Within r²SCAN, monoclinic ordered Sc3CSe1.5S0.5 [C2/m, monoclinic] is found to have a L* of 65, a colour parameter a* of -6, a colour coordinate b* of -1 and a chroma (C*_ab) of 6. Within SCAN, tetragonal Ca2FeO3Cl [P4/nmm, tetragonal] is found to have a magnetization M of 0.7 μB per atom.